First-principles data

DFT-PBEsol run on CaMg2SbAs in P3m1 finished: frequency of the lowest Γ-point optical mode (negative values denote imaginary frequencies) = 93.04 cm⁻¹, mean linear thermal expansivity at 300 K = 14.21 10⁻⁶/K, linear thermal expansivity normal to the c-axis at 300 K = 12.57 10⁻⁶/K, c-axis coefficient of thermal expansion (CTE) at 300 K = 17.51 10⁻⁶/K, Grüneisen parameter at 300 K = 1.302, heat capacity at 300 K under constant pressure = 119.20 J/(mol K)